Computed values

MgFe3Rh4 [#47] by r2SCAN meta-GGA → resistivity times mean free path along worst axis 26.1 ×10⁻¹⁶ Ω m², spin polarisation of current 80 %